CaCdMn8As4 (P2/m, No. 10)
functional: MACE-MPA-0 (machine-learned potential)
remark: doubtful: it relaxed to a cell whose proportions differ from the given one's by over 8%
cell volume V (14 atoms): 223.5 Å³

ZrTi2C (Cmmm)
functional: r2SCAN+rVV10+SOC
cell volume V: 126.5 Å³
number of atoms in the cell: 8

ordered ZnS0.5Se0.5 (Cm, No. 8)
functional: LDA
cell volume V (16 atoms): 323.6 Å³

WMoP2Br2 (P-6m2, No. 187)
functional: rev-vdW-DF2
cell volume V: 111.8 Å³
number of formula units Z: 1
volume per atom: 18.63 Å³

Pt2NiGe (Fmmm, No. 69)
functional: PET-OMat-S (machine-learned potential)
cell volume V: 455.9 Å³
number of formula units Z: 8
volume per atom: 14.25 Å³

BeZn3S4 (P-43m, No. 215)
functional: HSE
cell volume V: 147.2 Å³
number of atoms in the cell: 8

ordered Cd0.5Hg0.5Se0.5Te0.5 (R3m, No. 160)
functional: GGA-PBE
cell volume V (hexagonal axes, 12 atoms): 401.7 Å³

Ti3Bi (Pm-3n, No. 223)
functional: LDA
cell volume V (8 atoms): 139.3 Å³